First-principles data

Ti3Sb (space group Pm-3m) by r2SCAN -> density of states at the Fermi level with spin-orbit coupling 1.06 per eV per atom